DFT results

| compound | symmetry | case | method | remark | result |
|---|---|---|---|---|---|
| InCuTi | #194 | - | r2SCAN, from the optical spectrum | - | Drude plasma energy ħω_p 3.18 eV |
| Ba3NiRu2O9 | P63/mmc | - | HSE06 | - | computed smallest direct band-gap energy E$_g$,dir 2.62 eV |
| film of AgMg(110) on BeO(10−10) | - | - | r2SCAN+rVV10 with HSE06 band edges | - | electron injection barrier 4.49 eV |
| Ga$_2$InNaCl$_8$ | #147 | - | r2SCAN+rVV10 | - | formation energy from the elements -1.50 eV/atom |
| AlGaS$_2$Se | #8 | +1% (100) biaxial strain, out-of-plane dimension fixed | SG4 | - | static relative permittivity 9.4 |
| Y7Ni2Te2 | Imm2 | - | r²SCAN | - | computed band gap with SOC 0.00 eV |
| sodalite-type Al$_6$Ca$_4$O$_{13}$ | - | (110) facet | r²SCAN | - | surface ionization potential 4.81 eV |
| Ti3SeBr7 | P3 | - | HSE06 | - | computed band gap 2.27 eV |
| InGeTe | R-3m | - | HSE06 with spin-orbit coupling where it matters, at 300 K | - | n-type DOS effective mass m$_d$* at the HSE06 level 0.06 m₀ |
| PdRh$_3$Si$_2$ | #26 | - | r²SCAN | metallic, and in good metals electrons carry most of the heat | Pugh's ratio B/G 3.75; longitudinal speed of sound 5.54 km/s; sound velocity v$_T$ (shear mode) 2.46 km/s; Debye-averaged speed of sound 2.77 km/s; Debye temperature θ$_D$ 347 K; minimum lattice thermal conductivity 1.0 W/(m K) |
| KAg2TlSe2 | P-3m1 | - | r²SCAN | - | CBM effective mass 0.08 m₀ |
| Rb4MnBr6 | R-3c | - | r2SCAN+U+rVV10 | - | Rb RMS displacement per axis at 0 K 0.057 Å; Mn RMS displacement per axis at 0 K 0.053 Å; Br RMS displacement per axis at 0 K 0.054 Å |